According to rev-vdW-DF2, a 2D slab of hexagonal MoTe2 (3 layers) has an energy of cleavage of 0.37 J m-2. According to DFT-PBEsol, ScGe in Cmcm has an electron-phonon coupling strength λ of 0.243 and an electronic mean free path ℓ at room temperature of 8.719 nm.